First-principles data

When Pd2PtSn [P4/mmm] (-3% biaxial strain in the (001) plane) is calculated with hybrid DFT (HSE06), the lowest optical phonon at the zone centre (negative if imaginary) is 83.96 cm⁻¹.